According to PBEsol, Mg2Mn3AlSe8 (space group R-3m) (remark: another spin order may be lower) has a net magnetic moment of 11.87 μB/formula unit.
According to r²SCAN+rVV10, Ag3NOF8 (space group P4/n) has a net magnetic moment of 0.00 μB/formula unit.